DFT results

LiCs₂As (Cmcm) | r2SCAN | net moment 0.00 μB/formula unit
NiAlSi (Pnma) | r2SCAN | net moment 0.00 μB per formula unit
RuPo₂ (Pnnm) | r2SCAN | net magnetic moment per formula unit 0.00 μB
AlSc₂Cu₅F₂₄ (P2/m) | r²SCAN+U | magnetic moment per formula unit 0.00 μB
PaIn3 (Pm-3m) | r2SCAN | magnetic moment 0.00 μB per formula unit
BaLaNbVO6 (I-4) | r2SCAN | net magnetic moment per formula unit 0.00 μB
RuCo6Ni (P4/mmm) | SOGGA (remark: another spin order may be lower) | magnetic moment per formula unit 8.11 μB
CoFeCa₂B₂ (P4̄m2) | r2SCAN (remark: the magnetic order is undecided) | net moment 0.00 μB per formula unit
tolbachite (copper(II) chloride) | LDA+U (remark: other calculations of this phase find no net moment) | magnetic moment 1.00 μB/formula unit
Rh₂ThAs (P2₁/c) | r²SCAN+rVV10 | net magnetic moment per formula unit 0.00 μB
ZnNi₂Mg₂ (I4/mmm) | r2SCAN | net moment 0.00 μB/formula unit
AuCsO₂ (Cmcm) | r2SCAN | magnetic moment per formula unit 0.00 μB
Lu₂Cs₃Cl₉ (R3̄c) | r2SCAN | total magnetic moment 0.00 μB per formula unit
1T-SiTe2 (P-3m1) | r²SCAN+D4 | net moment 0.00 μB/formula unit
Sn₂CeCsCl₈ (P1̄) | r²SCAN+U | net magnetic moment 1.00 μB/formula unit
NiPb₃O₄ (R3̄c) | HSE06 (remark: another spin order may be lower) | magnetic moment 2.0 μB per formula unit
Ti₁₇GaO₃₆ (I4̄m2) | r2SCAN | magnetic moment 0.00 μB per formula unit
CoNi (P2/m) | r²SCAN+rVV10 (remark: another spin order may be lower) | total spin moment 2.56 μB per formula unit
niobium dioxide (P4̄) | PBEsol | total spin moment per formula unit 0.00 μB
GdSbTe (P4/nmm) | r²SCAN+rVV10 | net magnetic moment 0.00 μB/formula unit
ThSn2O6 (C2/m) | HSE06 | total magnetic moment 0.00 μB/formula unit
CsYCd2Se4 (P3m1) | r2SCAN | magnetic moment 0.00 μB/formula unit
TiVN2 (P2/c) | r2SCAN | total magnetic moment per formula unit 0.00 μB
CuNi (Pnma) | r2SCAN | magnetic moment per formula unit 0.47 μB
Mo₃Rh₂O₁₂ (Cmmm) | r²SCAN+U (remark: the magnetic order is undecided) | net moment per formula unit 0.23 μB
OsZnSr₂O₆ (I4/m) | r2SCAN | total magnetic moment per formula unit 2.0 μB
RuLaBa₂O₆ (R3̄) | mBJ (remark: other calculations of this phase find no net moment) | net magnetic moment 3.0 μB/formula unit
Co₄Rh (I4/m) | PBEsol+SOC | net magnetic moment 7.53 μB per formula unit
Fe7Ge3 (R-3m) | PBEsol | net moment 0.00 μB/formula unit
CuCo₃ (Pmmn) | HSE06 (remark: doubtful: the cell isn't fully relaxed; another spin order may be lower) | total magnetic moment 5.97 μB per formula unit
Sn₂Ca₃O₇ (Amm2) | r2SCAN | net magnetic moment 0.00 μB/formula unit
neodymium tantalate (Cmc2₁) | r2SCAN (remark: 4f moments left out) | magnetic moment 0.00 μB per formula unit